When Sr4Zn3Al2Si18 in P23 (no spin) is calculated with DFT (r2SCAN), the density is 3.25 g/cm^3 and the cohesive energy per atom is 4.00 eV atom⁻¹.

We ran DFT (r2SCAN) on Mg2B2O5 in P21/c and found that its density is 2.92 g/cm^3, its energy relative to the most stable decomposition products is -17 meV atom⁻¹ and its cohesive energy per atom is 6.18 eV atom⁻¹. Experiment gives it a density of 2.91 g/cm³ (suanite).

We ran DFT (r2SCAN) on perovskite CaFeO3 in Pnma and found that its density is 4.54 g/cm^3, its energy relative to the most stable decomposition products is -27 meV atom⁻¹, its cohesive energy per atom is 5.33 eV atom⁻¹ and its total DOS at the Fermi energy is 0.18 per eV per atom.

When Na3Y4AgSe4S4 in C2/m is calculated with DFT (r2SCAN), the density is 4.25 g/cm^3, the energy relative to the most stable decomposition products is 23 meV atom⁻¹ and the cohesive energy per atom is 4.69 eV atom⁻¹.

When TiNbO4 in Pc is calculated with SCAN, the density is 5.51 g/cm^3 and the total DOS at the Fermi energy is 0.28 per eV per atom.

We ran r²SCAN+rVV10 on GeSi7 in P-43m and found that its density is 2.75 g/cm^3, its energy relative to the most stable decomposition products is 4 meV atom⁻¹ and its cohesive energy per atom is 4.72 eV atom⁻¹.

When BiCu2O3 in I4/mmm is calculated with r²SCAN+rVV10, the density is 8.44 g/cm^3, the cohesive energy per atom is 4.10 eV atom⁻¹ and the total DOS at the Fermi energy is 0.201 per eV per atom.

We ran DFT (r2SCAN) on Nb2Ta2CN3 in Pm and found that its density is 11.39 g/cm^3, its mean NN distance is 2.222 angstrom, its lattice constant a is 5.737 angstrom, its lattice constant b is 2.972 angstrom, its c-axis length is 5.888 angstrom and its angle between the a and c axes of the conventional cell is 119.1 degrees.

We ran r²SCAN+rVV10 on melt-quenched amorphous Sb0.53Se0.33Ge0.14 (remark: a learned potential made the glass) and found that its density is 5.538 g/cm^3, its modulus of elasticity in tension is 28.700 GPa, its CN_avg is 2.917, its average distance between bonded atoms is 2.706 angstrom and its per-atom formation energy is -0.025 eV atom⁻¹.

We ran DFT (r2SCAN) on ZrAg3 in I4/mmm and found that its density is 9.38 g/cm^3, its energy relative to the most stable decomposition products is 78 meV atom⁻¹, its cohesive energy per atom is 3.56 eV atom⁻¹ and its total DOS at the Fermi energy is 0.63 per eV per atom.

When PdSi in C2/m is calculated with DFT (r2SCAN), the density is 7.346 g/cm^3, the mean NN distance is 2.439 angstrom, the lattice constant a is 12.43 angstrom, the lattice constant b is 3.575 angstrom, the c-axis length is 5.855 angstrom and the angle between the a and c axes of the conventional cell is 110.7 degrees. In the lab, PdSi (Pnma) shows a density of 7.69 g/cm³.

When MgZn6Ga in Pmm2 is calculated with DFT (r2SCAN) (remark: elastically unstable), the density is 6.30 g/cm^3.